DFT results

crystal; space group; case; theory; result; experiment
triclinic ReCr₂Li₄O₇; P1; -; r²SCAN+rVV10; "mass density 5.93 g/cc; formation energy with respect to competing phases 61 meV/atom; E_coh 5.20 eV atom⁻¹"; -
tetragonal AlPt₂Sc₂; P4/mbm; -; DFT (r2SCAN); total magnetic moment per atom 0.00 μB/atom; -
cinnabar-type HgSe; -; -; r²SCAN, of the electrons alone; "birefringence Δn 0.389; refractive index n 3.080"; HgSe (F-43m): refractive index = 3.46 (at 589 nm)
monoclinic Sn₃SSe₅; Cm; atomically thin sheet, N = 2 layers; MACE-MPA-0+D3(BJ) (machine-learned potential); energy of cleavage 0.38 J m⁻²; -
cubic antiperovskite SnBa₃N; -; -; DFT (r2SCAN); mean atomic volume 33.9 Å³/atom; -
Nb; Im-3m; (211) surface; DFT (PBE); surface energy 2.37 J m⁻²; Nb (Im-3m): mean surface energy = 2.1 J/m² (high temperature, printed temperature unit doubtful)
monoclinic V₄AlLiO₆; C2/m; -; r²SCAN+U; mean atomic volume 9.4 Å³/atom; -
LuGe3; Cmcm; -; r²SCAN+rVV10; "width of the spectral range with hyperbolic behavior 0.00 eV; C* value in CIELAB colour space 5; CIELAB lightness 85; colour coordinate a* -1; CIELAB b* 5; minimum ħω_p over polarizations 3.29 eV"; -